Calculated properties

orthorhombic Sc2IrCd in Pmmm was studied in r2SCAN, where its magnetic moment equals 0.00 μB/formula unit.
Within optB86b-vdW, ScHf2B2N2 in P63/mmc is found to have a magnetic moment of 0.00 μB/formula unit.